Computed values

Task: estimate the r2SCAN meta-GGA result for Sn4Cu3PtLa2 in P-4m2.
Answer: electrons per atom (filled shells, La 5d) 2.2, band centre from the Fermi level (filled shells, La 5d) -2.33 eV, electrons per atom (filled shells, La 4f) 0.2, band centre from the Fermi level (filled shells, La 4f) -1.68 eV, electrons per atom (filled shells, Pt 5d) 9.1 and band centre from the Fermi level (filled shells, Pt 5d) -3.39 eV

Q: What does r2SCAN meta-GGA give for Zn4PtRh3 in R-3m?
A: The electrons per atom (filled shells, Rh 4d) is 8.7, the band centre from the Fermi level (filled shells, Rh 4d) is -1.97 eV, the electrons per atom (filled shells, Pt 5d) is 9.3, the band centre from the Fermi level (filled shells, Pt 5d) is -3.22 eV, the electrons per atom (filled shells, Zn 3d) is 10 and the band centre from the Fermi level (filled shells, Zn 3d) is -6.84 eV.

Q: What does r2SCAN meta-GGA give for barium tetrafluoroborate in C2/m?
A: The electrons per atom (filled shells, Ba 5p) is 6.0, the band centre from the valence band top (filled shells, Ba 5p) is -8.41 eV, the electrons per atom (filled shells, B 2p) is 0.8, the band centre from the valence band top (filled shells, B 2p) is -4.13 eV, the electrons per atom (filled shells, F 2p) is 5.6 and the band centre from the valence band top (filled shells, F 2p) is -1.89 eV.

Q: What does r2SCAN+rVV10 give for BiMgSrF in P4/nmm?
A: The electrons per atom (filled shells, Bi 6s) is 1.8, the band centre from the valence band top (filled shells, Bi 6s) is -10.42 eV, the electrons per atom (filled shells, Bi 6p) is 4.9, the band centre from the valence band top (filled shells, Bi 6p) is -1.78 eV, the electrons per atom (filled shells, F 2p) is 5.8 and the band centre from the valence band top (filled shells, F 2p) is -6.25 eV.